## Cu2CdSnTe4 in I-42m
r2SCAN+rVV10 results
mean phonon frequency (Cu): 123 cm-1
mean phonon frequency (Cd): 95 cm-1
mean phonon frequency (Sn): 129 cm-1
mean phonon frequency (Te): 113 cm-1